DFT results

Crystal; Space group; Theory; Result
orthorhombic BaPt3Ga5 intermetallic; No. 63; r2SCAN meta-GGA; "Ba 5d projected DOS at the Fermi level (states/eV per Ba atom) 0.44; Pt 5d projected DOS at the Fermi level (states/eV per Pt atom) 0.24; Ga 4s projected DOS at the Fermi level (states/eV per Ga atom) 0.059; Ga 4p projected DOS at the Fermi level (states/eV per Ga atom) 0.32"
CsH2PO2; Pnma; r2SCAN meta-GGA; "single-crystal elastic constant C44 3.5 GPa; single-crystal elastic constant C55 2.6 GPa; single-crystal elastic constant C66 1.5 GPa"